DFT results

- Mn2RhSi in F-43m: r2SCAN colour CIELAB (L*) 76, colour CIELAB (a*) -1, colour CIELAB (b*) 3, colour CIELAB (C*) 3
- Ca2Pt3Al4Si in P-4m2: r2SCAN colour CIELAB (L*) 86, colour CIELAB (a*) -8, colour CIELAB (b*) 6, colour CIELAB (C*) 10
- TaNi2Te2Se in P21/m: r²SCAN+rVV10 colour CIELAB (L*) 70, colour CIELAB (a*) 2, colour CIELAB (b*) -2, colour CIELAB (C*) 3
- In3Te4 in P-43m, cubic: r²SCAN+rVV10 colour CIELAB (L*) 63, colour CIELAB (a*) -7, colour CIELAB (b*) -7, colour CIELAB (C*) 10
- Sr2Ca2Mg in I4/mmm: r2SCAN colour CIELAB (L*) 80, colour CIELAB (a*) 5, colour CIELAB (b*) 10, colour CIELAB (C*) 11
- Zr4Pt in I4/m, tetragonal: r2SCAN colour CIELAB (L*) 81, colour CIELAB (a*) 2, colour CIELAB (b*) 2, colour CIELAB (C*) 3
- Ni4Zn3Al in P4/mmm, tetragonal: r2SCAN colour CIELAB (L*) 79, colour CIELAB (a*) 0.00, colour CIELAB (b*) 16, colour CIELAB (C*) 16
- VMnAl in I4mm: r2SCAN colour CIELAB (L*) 77, colour CIELAB (a*) 1, colour CIELAB (b*) -1, colour CIELAB (C*) 1